We ran r2SCAN+rVV10 shifted to the HSE06 gap on PtN2Se2 [#12] and found that its refractive index at long wavelengths is 2.91, its electronic permittivity is 8.47, its refractive index at 589 nm is 3.98, its birefringence at long wavelengths is 0.689, its birefringence at 589 nm is 1.578 and its onset of direct absorption at 1 per μm is 2.25 eV.

When Ba3MgGeN4 [#52] is calculated with r2SCAN shifted to the HSE06 gap, the refractive index at long wavelengths is 2.40, the electronic permittivity is 5.78, the refractive index at 589 nm is 2.57, the birefringence at long wavelengths is 0.029, the birefringence at 589 nm is 0.042 and the onset of direct absorption at 1 per μm is 2.99 eV.

When the thallium cerium copper selenide TlCeCuSe3 [#63] is calculated with r2SCAN+rVV10 shifted to the HSE06 gap, the refractive index at long wavelengths is 3.03, the electronic permittivity is 9.18, the refractive index at 589 nm is 3.83, the birefringence at long wavelengths is 0.321, the birefringence at 589 nm is 0.853 and the onset of direct absorption at 1 per μm is 1.47 eV.

We ran r2SCAN+rVV10 shifted to the HSE06 gap on the rubidium sodium aluminum phosphide Rb2NaAlP2 [#72] and found that its refractive index at long wavelengths is 2.40, its electronic permittivity is 5.74, its refractive index at 589 nm is 2.64, its birefringence at long wavelengths is 0.078, its birefringence at 589 nm is 0.098 and its onset of direct absorption at 1 per μm is 2.64 eV.

We ran r2SCAN shifted to the HSE06 gap on the thallium yttrium oxide TlY3O6 [#148] and found that its refractive index at long wavelengths is 1.98, its electronic permittivity is 3.93, its refractive index at 589 nm is 2.03, its birefringence at long wavelengths is 0.012, its birefringence at 589 nm is 0.017 and its Abbe number is 28.

We ran r2SCAN shifted to the HSE06 gap on Li2ErSbS4 [P2/m] and found that its refractive index at long wavelengths is 2.79, its electronic permittivity is 7.77, its refractive index at 589 nm is 3.10, its birefringence at long wavelengths is 0.199, its birefringence at 589 nm is 0.301 and its onset of direct absorption at 1 per μm is 2.50 eV.

When LaCuSnSeS2 [#63] is calculated with r2SCAN shifted to the HSE06 gap, the refractive index at long wavelengths is 2.98, the electronic permittivity is 8.87, the refractive index at 589 nm is 3.46, the birefringence at long wavelengths is 0.335, the birefringence at 589 nm is 0.571 and the onset of direct absorption at 1 per μm is 2.21 eV.

We ran r2SCAN shifted to the HSE06 gap on LiAgSe [Fddd] and found that its refractive index at long wavelengths is 2.39, its electronic permittivity is 5.73, its refractive index at 589 nm is 2.57, its birefringence at long wavelengths is 0.052, its birefringence at 589 nm is 0.085 and its onset of direct absorption at 1 per μm is 2.96 eV.

When the silver cadmium titanium sulfide Ag2CdTiS4 [#121] is calculated with r2SCAN shifted to the HSE06 gap, the refractive index at long wavelengths is 2.58, the electronic permittivity is 6.65, the refractive index at 589 nm is 2.90, the birefringence at long wavelengths is 0.085, the birefringence at 589 nm is 0.133 and the onset of direct absorption at 1 per μm is 2.46 eV.

We ran r2SCAN shifted to the HSE06 gap on the actinium iridium fluoride AcIrF7 [#4] and found that its refractive index at long wavelengths is 1.61, its electronic permittivity is 2.58, its refractive index at 589 nm is 1.77, its birefringence at long wavelengths is 0.042, its birefringence at 589 nm is 0.133 and its onset of direct absorption at 1 per μm is 2.24 eV.

When the sodium copper titanium selenide NaCuTiSe3 [#11] is calculated with r2SCAN shifted to the HSE06 gap, the refractive index at long wavelengths is 3.27, the electronic permittivity is 10.7, the refractive index at 589 nm is 3.33, the birefringence at long wavelengths is 0.832, the birefringence at 589 nm is 0.610 and the onset of direct absorption at 1 per μm is 0.86 eV.

When the rubidium mercury tin selenide Rb2HgSnSe4 [#121] is calculated with r2SCAN+rVV10 shifted to the HSE06 gap, the refractive index at long wavelengths is 2.42, the electronic permittivity is 5.88, the refractive index at 589 nm is 2.67, the birefringence at long wavelengths is 0.272, the birefringence at 589 nm is 0.314 and the onset of direct absorption at 1 per μm is 2.48 eV.

When Y6ZnSi2S14 [#143] is calculated with r2SCAN shifted to the HSE06 gap, the refractive index at long wavelengths is 2.53, the electronic permittivity is 6.40, the refractive index at 589 nm is 2.67, the birefringence at long wavelengths is 0.001, the birefringence at 589 nm is 0.002 and the Abbe number is 15.

When SrPbF6 [Fm-3m] is calculated with r2SCAN shifted to the HSE06 gap, the refractive index at long wavelengths is 1.38, the electronic permittivity is 1.91, the refractive index at 589 nm is 1.39, the Abbe number is 53, the onset of direct absorption at 1 per μm is 6.59 eV and the calculated onset above band gap is 0.54 eV.

When RaCoIO6 [#149] is calculated with r2SCAN shifted to the HSE06 gap, the refractive index at long wavelengths is 1.91, the electronic permittivity is 3.66, the refractive index at 589 nm is 1.95, the birefringence at long wavelengths is 0.103, the birefringence at 589 nm is 0.120 and the Abbe number is 31.

When the barium actinium protactinium arsenide Ba2AcPaAs4 [#10] is calculated with r2SCAN+rVV10 shifted to the HSE06 gap, the refractive index at long wavelengths is 3.47, the electronic permittivity is 12.1, the refractive index at 589 nm is 3.30, the birefringence at long wavelengths is 0.232, the birefringence at 589 nm is 0.299 and the onset of direct absorption at 1 per μm is 0.85 eV.

We ran r2SCAN+rVV10 shifted to the HSE06 gap on La2AtBr5 [#6] and found that its refractive index at long wavelengths is 2.11, its electronic permittivity is 4.47, its refractive index at 589 nm is 2.19, its birefringence at long wavelengths is 0.067, its birefringence at 589 nm is 0.079 and its Abbe number is 20.

We ran r2SCAN shifted to the HSE06 gap on the lithium uranium selenide Li7USe6 [#146] and found that its refractive index at long wavelengths is 2.31, its electronic permittivity is 5.33, its refractive index at 589 nm is 2.56, its birefringence at long wavelengths is 0.064, its birefringence at 589 nm is 0.103 and its onset of direct absorption at 1 per μm is 2.56 eV.

When K5TcO4Cl2 [#38] is calculated with r2SCAN shifted to the HSE06 gap, the refractive index at long wavelengths is 1.66, the electronic permittivity is 2.76, the refractive index at 589 nm is 1.70, the birefringence at long wavelengths is 0.040, the birefringence at 589 nm is 0.058 and the Abbe number is 16.

When ScGeMoO6 [#102] is calculated with r2SCAN+U shifted to the HSE06 gap, the refractive index at long wavelengths is 2.34, the electronic permittivity is 5.46, the refractive index at 589 nm is 2.49, the birefringence at long wavelengths is 0.083, the birefringence at 589 nm is 0.075 and the onset of direct absorption at 1 per μm is 2.49 eV.

When CsAgSeBr6 [#149] is calculated with r2SCAN+rVV10 shifted to the HSE06 gap, the refractive index at long wavelengths is 2.14, the electronic permittivity is 4.57, the refractive index at 589 nm is 2.35, the birefringence at long wavelengths is 0.076, the birefringence at 589 nm is 0.168 and the onset of direct absorption at 1 per μm is 2.63 eV.

We ran r2SCAN shifted to the HSE06 gap on Cu3TeS3Cl [R3m] and found that its refractive index at long wavelengths is 2.80, its electronic permittivity is 7.85, its refractive index at 589 nm is 3.38, its birefringence at long wavelengths is 0.286, its birefringence at 589 nm is 0.700 and its onset of direct absorption at 1 per μm is 1.97 eV.

When the barium lead chloride BaPb4Cl10 [#166] is calculated with r2SCAN+rVV10 shifted to the HSE06 gap, the refractive index at long wavelengths is 2.01, the electronic permittivity is 4.06, the refractive index at 589 nm is 2.07, the birefringence at long wavelengths is 0.002, the birefringence at 589 nm is 0.001 and the Abbe number is 24.

When ordered Rb0.5Li0.5PuSe2 [#63] is calculated with r2SCAN+rVV10 shifted to the HSE06 gap, the refractive index at long wavelengths is 2.44, the electronic permittivity is 5.97, the refractive index at 589 nm is 2.51, the birefringence at long wavelengths is 0.142, the birefringence at 589 nm is 0.155 and the onset of direct absorption at 1 per μm is 1.74 eV.

We ran r2SCAN shifted to the HSE06 gap on La2CuP2O [#12] and found that its refractive index at long wavelengths is 3.60, its electronic permittivity is 13.0, its refractive index at 589 nm is 3.29, its birefringence at long wavelengths is 0.753, its birefringence at 589 nm is 0.622 and its onset of direct absorption at 1 per μm is 0.49 eV.

When C13H18N4O2 [#2] is calculated with r2SCAN+rVV10 shifted to the HSE06 gap, the refractive index at long wavelengths is 1.70, the electronic permittivity is 2.90, the refractive index at 589 nm is 1.73, the birefringence at long wavelengths is 0.285, the birefringence at 589 nm is 0.322 and the Abbe number is 30.

When the thallium neptunium oxide Tl4NpO5 [#87] is calculated with r2SCAN shifted to the HSE06 gap, the refractive index at long wavelengths is 2.48, the electronic permittivity is 6.16, the refractive index at 589 nm is 2.65, the birefringence at long wavelengths is 0.027, the birefringence at 589 nm is 0.033 and the onset of direct absorption at 1 per μm is 3.09 eV.

When the barium tantalum selenide Ba3Ta2Se8 [#3] is calculated with r2SCAN+rVV10 shifted to the HSE06 gap, the refractive index at long wavelengths is 3.03, the electronic permittivity is 9.16, the refractive index at 589 nm is 3.94, the birefringence at long wavelengths is 0.071, the birefringence at 589 nm is 0.530 and the onset of direct absorption at 1 per μm is 1.41 eV.

We ran r2SCAN shifted to the HSE06 gap on Na2(IO3)(OH) [#31] and found that its refractive index at long wavelengths is 1.77, its electronic permittivity is 3.14, its refractive index at 589 nm is 1.81, its birefringence at long wavelengths is 0.135, its birefringence at 589 nm is 0.147 and its Abbe number is 28.

We ran r2SCAN shifted to the HSE06 gap on Na2C3O2 [#15] and found that its refractive index at long wavelengths is 1.67, its electronic permittivity is 2.78, its refractive index at 589 nm is 1.70, its birefringence at long wavelengths is 0.381, its birefringence at 589 nm is 0.418 and its Abbe number is 29.

When the calcium nickel uranium sulfide CaNiUS3 [#63] is calculated with r2SCAN shifted to the HSE06 gap, the refractive index at long wavelengths is 3.19, the electronic permittivity is 10.2, the refractive index at 589 nm is 3.10, the birefringence at long wavelengths is 0.485, the birefringence at 589 nm is 0.592 and the onset of direct absorption at 1 per μm is 1.15 eV.

When alpha-NaVO(PO4) is calculated with r2SCAN+U shifted to the HSE06 gap, the refractive index at long wavelengths is 1.87, the electronic permittivity is 3.48, the refractive index at 589 nm is 1.91, the birefringence at long wavelengths is 0.264, the birefringence at 589 nm is 0.296 and the Abbe number is 25.